r2SCAN gives a vacancy of O next to a vacancy of O in α-quartz SiO2 in P3221 an E_bind for Va_O[0] + Va_O[0] ⇌ (Va_O-Va_O)[0] (positive = bound) of 0.18 eV and an E_bind for Va_O[−1] + Va_O[0] ⇌ (Va_O-Va_O)[−1] (positive = bound) of 0.61 eV.

r2SCAN+rVV10 gives Be(0001) [P6_3/mmc] on TaSb2(20-1) [C2/m] a work of separation W_sep of 1.42 J m-2, a shortest interfacial contact distance of 2.39 Å and a V_CPD of 0.523 eV.

r2SCAN predicts that NiSnY(10-10) in #189 (thickness t = 18.7 Å) has an average distance from each atom to its closest neighbor of 2.747 Å, a height difference between the highest and lowest nuclei in the film of 17.38 Å and a shortest interatomic distance of 2.609 Å.

r2SCAN predicts that Fe9HfY2 in #166 has a slope of ln(magnetic moment) vs. ln(volume) of 0.82 and a bulk modulus of 119 GPa.